Calculated properties

## ZrCl3 [Pnma]
r2SCAN+D4 results
volume of the unit cell (16 atoms): 377.4 Å³